triclinic Ge4P4Rh (P1) was studied in r²SCAN, where its Im ε_inter at ħω = 3 eV equals 16 and its Im ε_inter at ħω = 5 eV equals 15.

tetragonal BaGeLi2Se4 (I-42m) was studied in r²SCAN, where its lattice contribution to the thermal conductivity at 300 K, maximized over direction (Boltzmann equation, r2SCAN functional) equals 2.42 W/(m·K).

Within r2SCAN+SOC, Ba3TiNb4O15 (Pc) is found to have a SOC-corrected r2SCAN band gap of 2.75 eV.

A small electron polaron in monoclinic Hf3O8Sr2 (C2/m) was studied in r²SCAN, where its trapping energy E_trap equals 0.34 eV, its E_c − E_t equals 1.39 eV, its structural distortion energy ΔE_dist equals 1.05 eV and its barrier height for site-to-site hopping equals 0.08 eV.

Within HSE06, hexagonal CGeSi2 (P63mc) (-1.5% (0001) biaxial strain) is found to have a calculated electronic band gap of 0.00 eV.

cubic Hg3MgS4 (P-43m) was studied in r2SCAN+rVV10, where its calculated minimum direct band gap with spin-orbit coupling equals 0.73 eV.

orthorhombic Ba2BeP2 (Ibam) was studied in r2SCAN+rVV10, where its energy separation between the two highest valence bands equals 0.04 eV.

hexagonal IrTc (P-6m2) was studied in the Boltzmann equation for a metal (r2SCAN, scaled by Ziman's formula, with PBEsol's spin-orbit correction), where its phonon-limited resistivity at 77 K from the Ziman formula (r2SCAN, including any spin-orbit correction) equals 1.09 μΩ·cm.

Within r2SCAN+rVV10, orthorhombic HfP2S6 (Fdd2) is found to have a C44 of 8.0 GPa, a C55 of 0.1 GPa and a C66 of 10.3 GPa.

cubic Mn4MoW (F-43m) was studied in r²SCAN, where its 450 nm reflectance equals 56 %, its 550 nm reflectance equals 58 %, its 633 nm reflectance equals 59 % and its 650 nm reflectance equals 59 %.

Within r²SCAN, TaVB4 (P6/mmm) (1 + 1 superlattice) (remark: doubtful: two programs disagree under PBEsol) is found to have a phonon contribution to the basal-plane electrical resistivity at 300 K of 10.25 μΩ·cm, a phonon resistivity ρ_ph parallel to c at T = 300 K of 12.88 μΩ·cm and an electron-phonon interaction constant lambda of 0.515.

Within r2SCAN+SOC, hole-type charge carriers in trigonal O2SeSm2 (P-3m1) is found to have a Seebeck coefficient α for a doping density of 1e+18/cm³ at 300 K of 484 μV K⁻¹, a Seebeck coefficient α for a doping density of 1e+19/cm³ at 300 K of 290 μV K⁻¹, a Seebeck coefficient α for a doping density of 1e+20/cm³ at 300 K of 125 μV K⁻¹ and a Seebeck coefficient α for a doping density of 1e+21/cm³ at 300 K of 37 μV K⁻¹.

monoclinic C7H15NO3 (P21) was studied in r2SCAN+rVV10, where its compression modulus equals 16 GPa.

Ba3Ga(BO3)3 (R-3) was studied in r²SCAN, where its shear modulus μ equals 46 GPa and its Young's modulus equals 120 GPa.

triclinic C9H18N2O2 (P-1) was studied in r2SCAN+rVV10, where its average electron effective mass equals 2.90 m0.

A neutral W vacancy defect in tetragonal O6Sc2W (P42/mnm) (in the tungsten-rich limit) was studied in r²SCAN, where its formation energy E_f equals 16.08 eV.

half-Heusler niobium iron antimonide was studied in r²SCAN, where its calculated density equals 8.64 g/cm^3, its formation energy ΔE_cp relative to the most competing phases equals -19 meV atom⁻¹ and its cohesive energy equals 4.80 eV/atom.

trigonal BaN2O8Zr (P-3m1) was studied in r²SCAN, where its lowest zone-centre optic mode frequency (negative when imaginary) equals -152.6 cm-1.

the YSi2(001) [I41/amd]/LaSF(001) [P4/nmm] interface was studied in r2SCAN+rVV10, where its shortest distance across the interface equals 2.81 Å and its potential step due to the interface dipole equals -0.09 eV.

monoclinic HgO2Zn (C2/c) was studied in r²SCAN, where its calculated electronic band gap equals 1.26 eV.

Within r2SCAN+U, rhombohedral perovskite lanthanum chromium oxide (temperature: 600 K) is found to have a κ_L,a of 1.9 W/(m·K), a lattice thermal conductivity along [010] of 1.9 W/(m·K) and a lattice thermal conductivity along [001] of 2.4 W/(m·K).

trigonal BeNi15Si24(20-21) (P3m1) (non-spin-polarized) was studied in r²SCAN, where its surface formation energy equals 1.73 J/m2.

Within r2SCAN with HSE06 band edges, V on Li's site in Na2Li(NH2)3 (P42/m) (remark: further charges may be stable) is found to have an ε(+3/+2) − E_v of 0.76 eV, an E_c − ε(+3/+2) of 3.23 eV, an ε(+2/+1) − E_v of 2.65 eV, an E_c − ε(+2/+1) of 1.33 eV and an ε(+1/0) − E_v of 3.79 eV.

Ba2H3I (P-3m1) was studied in r²SCAN, where its average electron effective mass equals 0.50 m0.